Calculated properties

When VOF (space group P2/m) is calculated with r2SCAN+U, the conventional cell volume is 226.2 Å³ and the number of atoms in the cell is 21.
When Rh4PtGa5 (space group No. 123) is calculated with MACE-MPA-0 (machine-learned potential), the conventional cell volume is 142.3 Å³ and the number of formula units Z is 1.
When SrEr2S4 (space group No. 62) is calculated with HSE06, the conventional cell volume is 672.0 Å³, the number of atoms in the cell is 28 and the volume per atom is 24.00 Å³.
We ran SevenNet-0 (machine-learned potential) on Sr2ZrSnO6 (space group P21/c) and found that its conventional cell volume is 281.1 Å³ and its number of atoms in the cell is 20.
We ran PBE on bcc nickel and found that its conventional cell volume (2 atoms) is 21.95 Å³.
When CrFeSb2 (space group No. 164) is calculated with PBEsol, the conventional cell volume (Z = 1) is 71.01 Å³ and the volume per atom is 17.75 Å³.
When NbV3Ir4 (space group No. 139) is calculated with PET-OMAD-S (machine-learned potential), the conventional cell volume (Z = 2) is 224.4 Å³.
We ran MACE-MPA-0 (machine-learned potential) on V4Cu5O12 (space group No. 15) and found that its conventional cell volume (84 atoms) is 917.9 Å³.
When Na5BaTaP4 (space group No. 9) is calculated with r2SCAN+rVV10, the conventional cell volume is 1133 Å³ and the number of atoms in the cell is 44.
When V6IrAl (space group No. 200) is calculated with PET-OMat-S (machine-learned potential), the conventional cell volume (8 atoms) is 109.4 Å³.
We ran HSE06 on Sr2Ge4Te5S (space group No. 12) and found that its conventional cell volume is 696.7 Å³ and its number of formula units Z is 2.
When PbGeSi (space group P-3m1) is calculated with PET-MAD-S 1.6 (machine-learned potential), the conventional cell volume is 158.5 Å³, the number of atoms in the cell is 6 and the volume per atom is 26.42 Å³.
We ran r2SCAN on CaPd4ZnGa2 (space group No. 166) and found that its conventional cell volume (hexagonal axes) is 403.4 Å³ and its number of atoms in the cell is 24.
When TaNiIrAl (space group No. 119) is calculated with r2SCAN, the conventional cell volume is 114.1 Å³ and the number of formula units Z is 2.
When NiIrPt3Cu9Ga2 (space group Pm) is calculated with r2SCAN+rVV10, the conventional cell volume (16 atoms) is 200.6 Å³.
We ran MACE-MPA-0 (machine-learned potential) on HfZr3Ti4Mn4Ru4 (space group P-43m) and found that its conventional cell volume is 249.7 Å³ and its number of atoms in the cell is 16.
When MnCuCo2Pt2Ni2 (space group No. 123) is calculated with MACE-MPA-0 (machine-learned potential), the conventional cell volume (Z = 2) is 204.4 Å³ and the volume per atom is 12.78 Å³.
We ran r2SCAN on Cr2ZnN (space group P63/mmc) and found that its conventional cell volume (8 atoms) is 92.40 Å³.
We ran SevenNet-l3i5 (machine-learned potential) on K2ScInO4 (space group P2/m) and found that its conventional cell volume is 116.9 Å³ and its number of atoms in the cell is 8.
We ran r2SCAN on W8Cr (space group No. 139) and found that its conventional cell volume is 278.4 Å³ and its number of formula units Z is 2.
We ran PET-MAD-S 1.6 (machine-learned potential) on copper indium diselenide (space group No. 31) and found that its conventional cell volume is 197.1 Å³ and its number of atoms in the cell is 8.
When MgCd5Te6 (space group No. 8) is calculated with PBEsol, the conventional cell volume (Z = 2) is 816.5 Å³.
We ran PBEsol on Nb3VSe10 (space group No. 1) and found that its conventional cell volume is 308.4 Å³ and its number of atoms in the cell is 14.
When MnSi4 (space group No. 139) is calculated with HSE12 (remark: doubtful), the conventional cell volume (10 atoms) is 147.8 Å³ and the volume per atom is 14.78 Å³.